{"compound": "ZrGeTe4", "space_group": "Cmc2_1", "system": "N substitutional on Te (N_Te), Wyckoff 4a (0, 0.22, 0.42), at the chemical potential limit that most favors the defect", "method": "r²SCAN+rVV10 with HSE06 band edges", "energy of formation for net charge 0 with the electron chemical potential at the VBM [eV]": 2.09, "energy of formation for net charge -1 with the electron chemical potential at the VBM [eV]": 2.11, "energy of formation for net charge -3 with the electron chemical potential at the VBM [eV]": 4.29}
{"compound": "MgAl4SiP6", "space_group": "P-42_1m", "system": "temperature: 300", "method": "r2SCAN", "lattice contribution to the c-axis thermal conductivity at 300 K from Boltzmann transport theory at the r2SCAN level [W m⁻¹ K⁻¹]": 39.30}
{"compound": "ordered MgSn0.5Ge0.5P2", "space_group": "I-4", "system": "antisite Mg on the Sn sublattice (Mg_Sn)", "method": "r²SCAN with HSE06 band edges", "no. of unpaired electrons for defect charge -1": 1, "no. of unpaired electrons for defect charge -2": 0.00}
{"compound": "Tl2SmErSe4", "space_group": "P2/m", "method": "r²SCAN+rVV10", "mean Bader atomic volume of thallium [Å3]": 30.5, "mean Bader atomic volume of samarium [Å3]": 18.5, "mean Bader atomic volume of erbium [Å3]": 15.8, "mean Bader atomic volume of selenium [Å3]": 33.6}
{"compound": "SrAg4F12", "space_group": "Im-3m", "method": "r2SCAN", "minimum Ag–F interatomic distance [angstrom]": 2.10, "minimum Sr–F interatomic distance [angstrom]": 2.72}
{"compound": "Ga3PTe3", "space_group": "Cm", "system": "holes in the valence band", "method": "HSE06+SOC", "Seebeck coefficient α for a doping density of 1e+18/cm³ at 600 K [μV K⁻¹]": 228, "Seebeck coefficient α for a doping density of 1e+19/cm³ at 600 K [μV K⁻¹]": 356, "Seebeck coefficient α for a doping density of 1e+20/cm³ at 600 K [μV K⁻¹]": 183, "Seebeck coefficient α for a doping density of 1e+21/cm³ at 600 K [μV K⁻¹]": 45}
{"compound": "Ni8As", "space_group": "I4/mmm", "method": "r2SCAN", "magnetisation μ0M [T]": 0.49, "spin polarization at EF [%]": -55}
{"compound": "Zr2Ta2Mn3", "space_group": "P6/mmm", "system": "j: 0.95, double counting: fixed, kelvin: 600", "method": "r²SCAN+DMFT at 600 K with J = 0.95 eV and a fixed double counting, paramagnetic", "energy gap from paramagnetic DMFT [eV]": 0.0, "maximum persistent local magnetic moment along one axis in the paramagnetic state (DMFT) [μB]": 1.87, "largest equal-time local moment ⟨m_z²⟩^(1/2) from dynamical mean-field theory (DMFT) [μB]": 2.80}
{"compound": "CuSnS3", "space_group": "R-3", "method": "r²SCAN+SOC", "remark": "doubtful: it includes the strain energy of another functional's geometry", "enthalpy of formation [eV per atom]": -0.28}
{"compound": "Ba2GaGeN", "space_group": "P2_1/m", "method": "r²SCAN+rVV10", "stiffness matrix element C11 [GPa]": 87.0, "stiffness matrix element C12 [GPa]": 23.5, "stiffness matrix element C13 [GPa]": 33.1, "stiffness matrix element C22 [GPa]": 106, "stiffness matrix element C23 [GPa]": 21.8, "stiffness matrix element C33 [GPa]": 71.2}
{"compound": "YMn3Al9", "space_group": "C2/m", "method": "r2SCAN", "remark": "metallic, and in good metals electrons carry most of the heat", "K/G": 1.30, "longitudinal sound velocity [km s⁻¹]": 6.83, "transverse wave speed cT [km s⁻¹]": 4.21, "average sound speed v_avg [km s⁻¹]": 4.64, "θD [K]": 551, "minimum phonon thermal conductivity [W m⁻¹ K⁻¹]": 1.3}
{"compound": "RbScSiO4", "space_group": "P2_1/m", "method": "r2SCAN", "electron density-of-states effective mass [m_e]": 2.5, "NC (300 K) [cm⁻³]": 1e+20, "splitting between the lowest and second-lowest conduction bands [eV]": 0.22, "hole mass [m_e]": 3.4, "hole density-of-states effective mass [m_e]": 9.4, "valence band effective density of states Nv at 300 K [cm⁻³]": 7.3e+20}